DFT results

GaAg2Se3 (space group Cc, no. 9) was studied in r²SCAN+rVV10, where its energy above hull (E_hull) equals 70 meV per atom, its E_coh equals 3.22 eV per atom, its Fermi-level density of states equals 0.57 per eV per atom, its bare electronic specific heat coefficient γ equals 8.10 mJ/(mol K²) and its mass per unit volume equals 5.83 g/cm^3. IrV (space group Cmmm, no. 65) was studied in r2SCAN, where its energy above hull (E_hull) equals 27 meV per atom, its E_coh equals 6.48 eV per atom, its Fermi-level density of states equals 0.55 per eV per atom, its bare electronic specific heat coefficient γ equals 2.60 mJ/(mol K²), its mass per unit volume equals 14.73 g/cm^3 and its E_form (SOC) equals -0.577 eV per atom. Zn8Au3La3 (space group C2/m, no. 12) was studied in r2SCAN, where its energy above hull (E_hull) equals 14 meV per atom, its E_coh equals 2.94 eV per atom, its Fermi-level density of states equals 0.48 per eV per atom, its bare electronic specific heat coefficient γ equals 16.0 mJ/(mol K²), its mass per unit volume equals 9.22 g/cm^3 and its E_form (SOC) equals -0.539 eV per atom. Within r2SCAN, ZrFeCo4 (space group F-43m) is found to have an energy above hull (E_hull) of 65 meV per atom, an E_coh of 5.03 eV per atom, a Fermi-level density of states of 0.62 per eV per atom, a bare electronic specific heat coefficient γ of 8.76 mJ/(mol K²) and a mass per unit volume of 8.32 g/cm^3. Pd2As (space group Amm2, no. 38) was studied in r2SCAN, where its energy above hull (E_hull) equals 62 meV per atom, its E_coh equals 4.00 eV per atom, its Fermi-level density of states equals 0.50 per eV per atom, its bare electronic specific heat coefficient γ equals 3.57 mJ/(mol K²) and its mass per unit volume equals 10.01 g/cm^3. In experiments on Pd2As (α), the density is 10.54 g/cm³ (X-ray density). HfNiPd6 (space group P4/mmm) was studied in r2SCAN, where its energy above hull (E_hull) equals 49 meV per atom, its E_coh equals 4.89 eV per atom, its Fermi-level density of states equals 0.59 per eV per atom, its bare electronic specific heat coefficient γ equals 11.20 mJ/(mol K²), its mass per unit volume equals 12.09 g/cm^3 and its E_form (SOC) equals -0.440 eV per atom. LaNiAgSi2 (space group P4/nmm) was studied in r2SCAN, where its energy above hull (E_hull) equals 17 meV per atom, its E_coh equals 4.81 eV per atom, its Fermi-level density of states equals 0.32 per eV per atom, its bare electronic specific heat coefficient γ equals 3.75 mJ/(mol K²) and its mass per unit volume equals 6.76 g/cm^3. Mg2KCs3F9 (space group P-3m1, no. 164) was studied in r2SCAN, where its energy above hull (E_hull) equals 51 meV per atom, its E_coh equals 4.06 eV per atom, its Fermi-level density of states equals 0.79 per eV per atom, its bare electronic specific heat coefficient γ equals 28.1 mJ/(mol K²) and its mass per unit volume equals 4.29 g/cm^3. Within r2SCAN, Fe8MgSc3 (space group R3m, no. 160) is found to have an energy above hull (E_hull) of 39 meV per atom, an E_coh of 4.34 eV per atom, a Fermi-level density of states of 0.53 per eV per atom, a bare electronic specific heat coefficient γ of 15.0 mJ/(mol K²) and a mass per unit volume of 5.74 g/cm^3. Within r2SCAN, NdMn2Ge2 (space group I4/mmm) is found to have an energy above hull (E_hull) of 0.0 meV per atom, a Fermi-level density of states of 0.45 per eV per atom, a bare electronic specific heat coefficient γ of 5.30 mJ/(mol K²), a mass per unit volume of 6.98 g/cm^3 and a total magnetic moment μ_tot excluding 4f electrons of 0.00 μB per formula unit. Pd6Ca2GeB (space group R-3m, no. 166) was studied in r2SCAN, where its energy above hull (E_hull) equals 52 meV per atom, its E_coh equals 4.53 eV per atom, its Fermi-level density of states equals 0.36 per eV per atom, its bare electronic specific heat coefficient γ equals 8.6 mJ/(mol K²) and its mass per unit volume equals 7.57 g/cm^3. Within r2SCAN, ScHf5Co6 (space group Cmmm) is found to have an energy above hull (E_hull) of 0.0 meV per atom, an E_coh of 5.76 eV per atom, a Fermi-level density of states of 0.36 per eV per atom, a bare electronic specific heat coefficient γ of 10.2 mJ/(mol K²), a mass per unit volume of 11.28 g/cm^3 and an E_form (SOC) of -0.418 eV per atom. Within r2SCAN, Pd3La2Ca2 (space group R-3m, no. 166) is found to have an energy above hull (E_hull) of 63 meV per atom, an E_coh of 4.13 eV per atom, a Fermi-level density of states of 0.71 per eV per atom, a bare electronic specific heat coefficient γ of 11.69 mJ/(mol K²) and a mass per unit volume of 6.09 g/cm^3. SnAuCe (space group P63/mmc, no. 194) was studied in r2SCAN, where its energy above hull (E_hull) equals 35 meV per atom, its E_coh equals 4.41 eV per atom, its Fermi-level density of states equals 0.24 per eV per atom, its bare electronic specific heat coefficient γ equals 1.74 mJ/(mol K²), its mass per unit volume equals 9.71 g/cm^3 and its E_form (SOC) equals -0.866 eV per atom. Within r2SCAN, ZnNi2Y2 (space group Immm, no. 71) is found to have an energy above hull (E_hull) of 0.0 meV per atom, an E_coh of 4.23 eV per atom, a Fermi-level density of states of 0.59 per eV per atom, a bare electronic specific heat coefficient γ of 6.90 mJ/(mol K²) and a mass per unit volume of 6.55 g/cm^3. Within r2SCAN, CoSn2 (space group C2/m) is found to have an energy above hull (E_hull) of 144 meV per atom, an E_coh of 3.61 eV per atom, a Fermi-level density of states of 0.40 per eV per atom, a bare electronic specific heat coefficient γ of 2.85 mJ/(mol K²), a mass per unit volume of 8.46 g/cm^3 and an E_form (SOC) of 0.147 eV per atom. Ga2Pt2CaSr (space group P-3m1, no. 164) was studied in r2SCAN, where its energy above hull (E_hull) equals 36 meV per atom, its E_coh equals 4.40 eV per atom, its Fermi-level density of states equals 0.54 per eV per atom, its bare electronic specific heat coefficient γ equals 7.62 mJ/(mol K²), its mass per unit volume equals 8.11 g/cm^3 and its E_form (SOC) equals -0.898 eV per atom. Within r2SCAN, MoHf2Si2 (space group P4/mbm, no. 127) is found to have an energy above hull (E_hull) of 0.0 meV per atom, an E_coh of 6.35 eV per atom, a Fermi-level density of states of 0.27 per eV per atom, a bare electronic specific heat coefficient γ of 3.20 mJ/(mol K²), a mass per unit volume of 10.19 g/cm^3 and an E_form (SOC) of -0.816 eV per atom. Within r2SCAN, RhFe4Zr (space group F-43m, no. 216) is found to have an energy above hull (E_hull) of 95 meV per atom, an E_coh of 5.16 eV per atom, a Fermi-level density of states of 0.74 per eV per atom, a bare electronic specific heat coefficient γ of 10.50 mJ/(mol K²) and a mass per unit volume of 8.41 g/cm^3. Within r2SCAN, IrMoHf2 (space group Fm-3m, no. 225) is found to have an energy above hull (E_hull) of 12 meV per atom, an E_coh of 7.01 eV per atom, a Fermi-level density of states of 0.85 per eV per atom, a bare electronic specific heat coefficient γ of 7.96 mJ/(mol K²), a mass per unit volume of 15.34 g/cm^3 and an E_form (SOC) of -0.652 eV per atom. Cr11NiS16 (space group C2/m, no. 12) was studied in r2SCAN, where its energy above hull (E_hull) equals 14 meV per atom, its E_coh equals 4.21 eV per atom, its Fermi-level density of states equals 0.22 per eV per atom, its bare electronic specific heat coefficient γ equals 14.3 mJ/(mol K²) and its mass per unit volume equals 4.08 g/cm^3. Magnéli phase V5O9 was studied in r²SCAN+U, where its energy above hull (E_hull) equals 1 meV per atom, its Fermi-level density of states equals 0.12 per eV per atom, its bare electronic specific heat coefficient γ equals 3.9 mJ/(mol K²) and its mass per unit volume equals 4.67 g/cm^3. Within r2SCAN, SnCu2AgF8 (space group C2/m, no. 12) is found to have an energy above hull (E_hull) of 91 meV per atom, an E_coh of 3.70 eV per atom, a Fermi-level density of states of 0.51 per eV per atom, a bare electronic specific heat coefficient γ of 14.3 mJ/(mol K²), a mass per unit volume of 4.97 g/cm^3 and an E_form (SOC) of -1.948 eV per atom. Within r²SCAN+U, IrScMnO6 (space group P-31c, no. 163) is found to have an energy above hull (E_hull) of 159 meV per atom, a Fermi-level density of states of 0.25 per eV per atom, a bare electronic specific heat coefficient γ of 5.31 mJ/(mol K²), a mass per unit volume of 6.87 g/cm^3 and an E_form (SOC) of -1.932 eV per atom.